DFT results

## monoclinic AgClTe2 [P2_1/c]
r2SCAN+rVV10 results
computed least direct gap with spin-orbit coupling: 1.17 eV

## tetragonal Aurivillius-phase BaBi4O15Ti4
DFT (r2SCAN) results
computed least direct gap with spin-orbit coupling: 2.14 eV
experiment: BaBi4O15Ti4 (orthorhombic Aurivillius, Cmc21): optical gap = 3.2 eV (direct, UV-vis absorption)

## triclinic ordered SnSe0.5S1.5 [P-1]
r2SCAN+rVV10 results
computed least direct gap with spin-orbit coupling: 1.18 eV

## monoclinic I2NbSe2 [C2/m]
r2SCAN+rVV10 results
computed least direct gap with spin-orbit coupling: 1.23 eV